First-principles data

Task: estimate the r2SCAN+rVV10 result for the Sb(0001)–monolayer SnO interface.
Answer: unrelaxed work of separation 0.299 J/m², spacing 2.994 Å, work function of the contact 4.213 eV and change of vacuum level on adding the sheet -0.251 eV

Q: What does r2SCAN+rVV10 give for the Pd(110)–monolayer WSe₂ interface?
A: The unrelaxed work of separation is 1.40 J/m², the spacing is 2.30 Å and the work function of the contact is 4.77 eV.

Task: estimate the r2SCAN+rVV10 result for monolayer arsenene on TiS2.
Answer: unrelaxed work of separation 0.251 J/m², spacing 3.34 Å, work function of the contact 5.99 eV and change of vacuum level on adding the sheet -0.440 eV

Q: What does r2SCAN+rVV10 give for the TiN(110)–monolayer SnS interface (remark: the sheet didn't stay whole)?
A: The unrelaxed work of separation is 3.578 J/m², the work function of the contact is 3.046 eV and the change of vacuum level on adding the sheet is 1.935 eV.